Computed values

Within DFT (r2SCAN), cubic Sc2O3 (space group Ia-3) is found to have an Eg (r2SCAN, no SOC) of 4.44 eV. In experiments on it, the band gap is 6.0 eV (cubic).
Within DFT (r2SCAN), fcc Ar is found to have an Eg (r2SCAN, no SOC) of 9.64 eV. Experimentally, Ar (Fm-3m) has a band gap of 14.19 eV (fcc).
Within DFT (r2SCAN), Bi4Al2Ba3 (space group C2/c) is found to have an Eg (r2SCAN, no SOC) of 0.71 eV.
C11H9BrO4 (space group P21) was studied in DFT (r2SCAN), where its Eg (r2SCAN, no SOC) equals 2.25 eV.
C10H18O4Pb (space group P-1) was studied in DFT (r2SCAN), where its Eg (r2SCAN, no SOC) equals 4.64 eV.
Within DFT (r2SCAN), AgFrCl2 (space group Cmcm) is found to have an Eg (r2SCAN, no SOC) of 2.81 eV.
Within DFT (r2SCAN), C6H3ClN2O4 (space group P212121) is found to have an Eg (r2SCAN, no SOC) of 2.38 eV.
Pb2Rb3Br5Cl2 (space group I4/mmm) was studied in DFT (r2SCAN), where its Eg (r2SCAN, no SOC) equals 2.37 eV.
Within DFT (r2SCAN), RbInW2O8 (space group P-3m1) is found to have an Eg (r2SCAN, no SOC) of 5.24 eV.
CdRbAsCl6 (space group P312) was studied in DFT (r2SCAN), where its Eg (r2SCAN, no SOC) equals 3.82 eV.
Within DFT (r2SCAN), LiSb3O4I2 (space group Amm2) is found to have an Eg (r2SCAN, no SOC) of 1.71 eV.
CsTl2HCl4 (space group Fmm2) was studied in DFT (r2SCAN), where its Eg (r2SCAN, no SOC) equals 2.40 eV.